Calculated properties

At the r2SCAN+rVV10 level, K2 S6 Sc2 Zr1 (C2/m) shows a quadrupole coupling size (Sc) of 0.740 MHz, a highest NQR line (Sc) of 0.152 MHz, a field gradient Vzz (Zr) of 0.67 ×10²¹ V/m², a field gradient's asymmetry (Zr) of 0.93, a quadrupole coupling size (Zr) of 2.84 MHz and a highest NQR line (Zr) of 0.758 MHz. At the DFT-LDA level, Ca1 Ni1 Pt1 Si2 (I-4m2) shows a volume of 15.7 Å³/atom. According to r2SCAN meta-GGA, Cu1 Hf1 Si2 (P4/nmm) (under biaxial strain of -1.2% in the (001) plane) has a volume of 14.9 Å³/atom. At the v2-sregTM level, Bi2 Fe1 Na1 O6 (R3) shows a net moment of 0.50 μB/atom. At the r2SCAN meta-GGA level, Li1 Ni1 P1 (Pnma) shows an energy of formation of -0.72 eV/atom. At the DFT-LDA level, Bi2 Br2 S1 Te1 (P3m1) (using the Bi₂STeCl₂ cell parameters) shows a calculated smallest direct gap of 1.016 eV. According to HISS, Al6 Co3 Ni1 (Amm2) has a net moment of 0.31 μB/atom. At the HSE06 hybrid DFT level, CsLaSiS4 (P21/m) shows a calculated least direct gap of 3.80 eV and a calculated band gap with spin-orbit coupling of 3.75 eV.